Computed values

Calculations on Eu<sub>2</sub>AlSi (space group C2/c, No. 15) with PBE+U yield a unit cell volume (Z = 8) of 881.9 Å³ and a volume per atom of 27.56 Å³.